Simulation summary

[rVV10] monoclinic 1T'-WTe2, 2D sheet, 4 layers: cleavage energy Ecl = 0.46 J/m^2
[r2SCAN+rVV10] Pm-3m MgAu(100) on C2/m MgMoO4(110): minimum interfacial distance = 1.98 Å, interfacial dipole = 0.103 eV
[HSE] IrNiS4 [P21/c]: theoretical minimum direct band gap = 0.92 eV
[r²SCAN] Ba3Ga2O6 [I4/mmm]: minimum Ga–O interatomic distance = 1.87 Å, minimum Ba–O interatomic distance = 2.74 Å
[HSE] anti-Ruddlesden-Popper Bi2Ba4O(001) slab, Ba-terminated, with Bi beneath, from the bulk band edges: surface ionization potential = 3.67 eV
[r²SCAN] PdSi64 [P-43m]: mean net atomic charge of Pd from Bader analysis = -0.41 e, mean net atomic charge of Si from Bader analysis = 0.01 e
[HSE] Cr2ZnTe4 [Fd-3m]: theoretical band gap Eg = 0.24 eV
[r²SCAN] BaCa3Mg8 [R3m]: interband ε2 at 0.5 eV = 86, interband ε2 at 0.75 eV = 51, interband ε2 at 1 eV = 47, interband ε2 at 1.25 eV = 26, interband ε2 at 1.5 eV = 14, interband ε2 at 2 eV = 5.8
[r²SCAN] ZnVZr2 [P4/mmm]: electric field gradient (EFG) Vzz at zirconium nuclei = 0.03 ×10²¹ V/m², electric field gradient (EFG) Vzz at vanadium nuclei = 2.09 ×10²¹ V/m², vanadium electric field gradient (EFG) asymmetry parameter = 0.00, magnitude of e²qQ/h at the V site = 2.63 MHz, highest nuclear quadrupole resonance frequency of vanadium = 0.563 MHz, electric field gradient (EFG) Vzz at zinc nuclei = -0.58 ×10²¹ V/m²
[r2SCAN+rVV10] V2PdS6 [C2/m]: 44 component of the elastic stiffness tensor in Voigt notation = 26.8 GPa, 55 component of the elastic stiffness tensor in Voigt notation = 18.7 GPa, 66 component of the elastic stiffness tensor in Voigt notation = 12.7 GPa, 15 component of the elastic stiffness tensor in Voigt notation = 3.4 GPa, 25 component of the elastic stiffness tensor in Voigt notation = 3.5 GPa, 35 component of the elastic stiffness tensor in Voigt notation = 22.2 GPa
[r2SCAN+rVV10] Mg3As2Te2Se4 [R-3m]: magnetic moment per atom = 0.00 μB per atom
[r²SCAN] RbTh2P3O12 [C2/c]: shear modulus G = 48.5 GPa, modulus of elasticity in tension = 125 GPa, ν = 0.28, density ρ = 5.64 g/cm³, bulk modulus (K) = 94.4 GPa, elastic anisotropy (universal index) = 0.39; vs observed: RbTh2P3O12 (monoclinic, Cc): density 5.804 g/cm³ (X-ray diffraction)